We ran MACE-MPA-0 (machine-learned potential) on orthorhombic calcium metaplumbate and found that its volume of the unit cell is 282.6 Å³ and its number of formula units Z is 4.
We ran SG4 on tetragonal intermetallic Ta3Mn2Ag in P4/mmm and found that its volume of the unit cell is 90.58 Å³ and its number of formula units Z is 1.
When TlOsOBr4 in C2/m is calculated with vdW-DF3-opt2, the volume of the unit cell (14 atoms) is 342.4 Å³ and the volume per atom is 24.46 Å³.
We ran revTPSS on RbCu2VS4 in Ama2 and found that its volume of the unit cell (Z = 4) is 737.6 Å³.
We ran LDA on trigonal Ge2 Sb2 Se5 in P-3m1 and found that its volume of the unit cell (Z = 1) is 210.4 Å³.
When Mg3CaO4 in Pmmm is calculated with BLYP+D3, the volume of the unit cell is 85.76 Å³ and the number of atoms in the cell is 8.
When tetragonal niobium pentafluoride (NbF5) in P4/n is calculated with HSE06+D3, the volume of the unit cell is 173.7 Å³ and the number of atoms in the cell is 12.
We ran r2SCAN+rVV10 on C12H8CoCuN8O4 in C2/c and found that its volume of the unit cell is 1695 Å³ and its number of formula units Z is 4.
When tetragonal sodium chloride NaCl2 in I4/mmm is calculated with r2SCAN, the volume of the unit cell is 327.2 Å³ and the number of atoms in the cell is 12.
We ran r2SCAN+rVV10 on rhombohedral intermetallic AlSn2Bi in R-3m and found that its volume of the unit cell (hexagonal axes, Z = 6) is 780.5 Å³.
We ran PBEsol+D3(BJ) on GaAlP2 in P-4m2 and found that its volume of the unit cell (4 atoms) is 80.38 Å³.
When triclinic Ge1 Hf1 O8 Pb1 Si1 in P-1 is calculated with LDA, the volume of the unit cell (12 atoms) is 127.4 Å³.
When rhombohedral strontium magnesium tin oxide SrMgSn2O6 in R3 is calculated with r2SCAN, the volume of the unit cell (hexagonal axes) is 382.0 Å³ and the number of atoms in the cell is 30.
We ran r2SCAN on tetragonal stannous bromide (SnBr2) in P42/mnm and found that its volume of the unit cell (6 atoms) is 219.3 Å³.
When LiLaBi2 in P4/nmm is calculated with r2SCAN, the volume of the unit cell (Z = 2) is 230.3 Å³.
When trigonal Ag14 Ga7 In6 O28 Rh1 in P-3 is calculated with r2SCANh, the volume of the unit cell is 732.5 Å³, the number of atoms in the cell is 56 and the volume per atom is 13.08 Å³.
When monoclinic intermetallic Y2ScNiZn2 in P2/m is calculated with r2SCAN+rVV10, the volume of the unit cell (6 atoms) is 119.1 Å³.
When monoclinic gallium aluminum nitride GaAl2N3 in Pm is calculated with PBE, the volume of the unit cell (Z = 2) is 132.2 Å³ and the volume per atom is 11.01 Å³.
When cubic iron vanadium silicide Fe2VSi in Fm-3m is calculated with PBE, the volume of the unit cell (16 atoms) is 178.9 Å³ and the volume per atom is 11.18 Å³.
We ran SevenNet-l3i5 (machine-learned potential) on rhombohedral barium hafnium bismuth oxide Ba2HfBiO6 in R-3 and found that its volume of the unit cell (hexagonal axes) is 480.8 Å³, its number of formula units Z is 3 and its volume per atom is 16.03 Å³.
We ran PW91 on LaPd2As2 in P4/mmm and found that its volume of the unit cell (Z = 1) is 102.2 Å³.
When NaCuBrI in P3m1 is calculated with PET-OMat-S (machine-learned potential), the volume of the unit cell (Z = 1) is 126.8 Å³.
When Fe3Pt in P63/mmc is calculated with SevenNet-0 (machine-learned potential), the volume of the unit cell (16 atoms) is 209.7 Å³.
When monoclinic ordered In0.4Al0.6P0.8Sb0.2 in Cm is calculated with r2SCAN, the volume of the unit cell (20 atoms) is 480.3 Å³.
When orthorhombic copper cobalt iron oxide CuCoFeO4 in Imma is calculated with r2SCAN+U, the volume of the unit cell is 292.0 Å³, the number of formula units Z is 4 and the volume per atom is 10.43 Å³.
We ran r2SCAN+U on monoclinic B1 Cr1 F5 in C2/c and found that its volume of the unit cell (Z = 4) is 383.9 Å³.
When cubic intermetallic VCr7 in Pm-3 is calculated with HSE06, the volume of the unit cell (8 atoms) is 91.68 Å³ and the volume per atom is 11.46 Å³.
When triclinic thallium gallium titanium oxide Tl9GaTi3O12 in P1 is calculated with HSEsol, the volume of the unit cell (Z = 2) is 941.0 Å³.
When tetragonal magnesium zinc selenide MgZnSe2 in P-4m2 is calculated with HSE03, the volume of the unit cell is 98.95 Å³ and the number of formula units Z is 1.
When tetragonal vanadium boride V2B in I4/mcm is calculated with r2SCAN, the volume of the unit cell (12 atoms) is 124.8 Å³ and the volume per atom is 10.40 Å³.
We ran r2SCAN+rVV10 on orthorhombic N2 O3 Zr3 in Cmcm and found that its volume of the unit cell (32 atoms) is 459.2 Å³.
We ran r2SCAN on monoclinic zirconium titanium nitride Zr5TiN4 in Cm and found that its volume of the unit cell is 281.2 Å³ and its number of formula units Z is 2.